Simulation summary

rhombohedral PtNiO2 (R-3m)
functional: r2SCAN+U
DOS at the Fermi level: 0.35 per eV per atom

tetragonal Al2ZnV (I-4m2)
functional: DFT-PBEsol
Debye temperature from elastic constants: 561.3 K

Fe4Ir5Zn (P4/mmm)
functional: DFT (r2SCAN)
mean net atomic charge of Fe from Bader analysis: 0.86 e
mean net atomic charge of Ir from Bader analysis: -0.80 e
mean net atomic charge of Zn from Bader analysis: 0.58 e

monoclinic Ti2In3FeO10 (P2_1)
functional: r2SCAN+U
mass density: 5.96 g/cc
energy relative to the most stable decomposition products: 11 meV/atom

tetragonal CuCs5O2Se (P4/mmm)
functional: r2SCAN+rVV10
effective mass of holes in the a–b plane: 1.9 m₀

tetragonal Sr2Nb5O9 (001)/cubic BeSe (100)
functional: r2SCAN+rVV10
minimum atom–atom distance between film and substrate: 1.58 Å
interface dipole: -2.06 eV

rhombohedral KTbS2 (0001)/hexagonal WS2 (0001)
functional: r2SCAN+rVV10
ideal work of separation: 0.231 J/m²
minimum atom–atom distance between film and substrate: 3.17 Å
interface dipole: -1.77 eV

rhombohedral Pd6La2SiB (R-3m)
functional: DFT (r2SCAN)
mean net atomic charge of La from Bader analysis: 1.63 e
mean net atomic charge of Pd from Bader analysis: -0.58 e
mean net atomic charge of Si from Bader analysis: 0.11 e
mean net atomic charge of B from Bader analysis: 0.10 e